First-principles data

Hg2UF6 [P-31m, no. 162] was studied in r²SCAN+rVV10, where its total magnetic moment per formula unit equals 1.00 μB.
Within HSE06, BaNi2Si2O7 [I4/mmm, no. 139] (remark: not the ground state) is found to have a magnetic moment of 4.00 μB per formula unit.